Simulation summary

## monoclinic In3GaTe10 [Cm]
r2SCAN+D3(BJ) results
volume: 34.5 Å³ per atom

## tetragonal TiMnPt6 [P4/mmm]
DFT (r2SCAN) results
mean Bader charge (Ti): 1.70 e
mean Bader charge (Mn): 1.11 e
mean Bader charge (Pt): -0.47 e

## C10H8Cl2CuN2 [P-1]
r2SCAN+rVV10 results
energy above hull: 247 meV/atom
cohesive energy: 5.00 eV/atom
density: 1.96 g/cm³

## rhombohedral BaMgAg4Zn2 [R-3m]
DFT (r2SCAN) results
unscreened plasma energy of free electrons: 5.47 eV
least unscreened plasma energy over polarisations: 3.77 eV
lowest plasmon: 7.79 eV
plasmonic quality −ε1/ε2 at 633 nm: 1.9
sunlight absorbed by an opaque piece: 22 %
daylight through a 10 nm film: 40 %

## trigonal GeZr2S3Se3 [P3m1], +1.5% biaxial (10-10) strain at constant perpendicular cell length
r2SCAN+rVV10 results
lowest optical phonon at the zone centre (negative if imaginary): 19.31 cm⁻¹

## rutile TiO2, iron at an interstitial site (Fe_i)
r2SCAN, against HSE06's band edges results
defect's deepest level, from the nearer band edge: 1.59 eV

## monoclinic Mg2Cu3Ge2 [C2/m]
DFT (r2SCAN) results
colour CIELAB (L*): 82
colour CIELAB (a*): 1
colour CIELAB (b*): 3
colour CIELAB (C*): 3

## CuAu-I ordered InGaAs2, tellurium replacing arsenic complexed with tellurium replacing arsenic (Te_As–Te_As), ordered alloy structure
hybrid DFT (HSE06) results
remark: shallow levels aren't counted
only stable charge: 2 e

## rhombohedral LaPtAu4 [R3m]
DFT (r2SCAN) results
reflectance (450 nm): 53 %
reflectance (550 nm): 50 %
reflectance (633 nm): 56 %
reflectance (650 nm): 57 %

## hexagonal Zr6MnIn2 [P-62m]
DFT (r2SCAN) results
bulk modulus: 88 GPa

## Ce0.25Zr0.75O2 [P2_1/c], statistically disordered mixed crystal
DFT (r2SCAN) results
mixing energy: 53.1 meV/atom
interaction parameter: 0.850 eV per shared site
density: 6.02 g/cm³
volume above Vegard's law: 2.0 %

## tetragonal PrSF [P4/nmm]
hybrid DFT (HSE06) results
electronic permittivity: 5.08
refractive index: 2.25
birefringence: 0.254
reflectance below the gap: 0.148
electronic polarisability: 7.62 Å³ per formula unit
measured: refractive index = 2.1 (at 589 nm, middle principal value)

## La2RhIr3 [R-3m]
DFT (r2SCAN) results
permittivity at 633 nm (ε1): -13
permittivity at 633 nm (ε2): 27

## trigonal Pa3Ru9B2 [P-3m1]
DFT (r2SCAN) results
shear modulus: 104 GPa
Young's modulus: 274 GPa

## rhombohedral Ru2RhNi2Ti5 [R-3m]
SevenNet-l3i5 (machine-learned potential) results
elastic constant C44: 28.75 GPa
Poisson's ratio (Hill average): 0.406
longitudinal speed of sound in a polycrystal: 5.620 km/s
transverse speed of sound in a polycrystal: 2.241 km/s
elastic Debye temperature: 309.8 K

## Sc3AlO6 [R-3]
DFT (r2SCAN) results
formation energy: -3.72 eV per atom